CaTeO3 [Pnma, orthorhombic] by r2SCAN+U, scaled to measurement -> Mn²⁺ emission energy (r2SCAN+U) 1.94 eV
ZnSb2O4 [P42/mbc] by r2SCAN+U, scaled to measurement -> Mn²⁺ emission energy (r2SCAN+U) 1.64 eV
MgBeSe2 [Pna21, orthorhombic] by r2SCAN+U, scaled to measurement -> Mn²⁺ emission energy (r2SCAN+U) 2.29 eV
cubic perovskite CsCaF3 by r2SCAN+U, scaled to measurement -> Mn²⁺ emission energy (r2SCAN+U) 2.20 eV
ZnBeF4 [P3121] by r2SCAN+U, scaled to measurement -> Mn²⁺ emission energy (r2SCAN+U) 2.35 eV